B7Bi3As2Sb2 (R3m) was studied in r²SCAN, where its unit cell volume (hexagonal axes) equals 752.0 Å³, its number of atoms in the cell equals 42 and its volume per atom equals 17.91 Å³.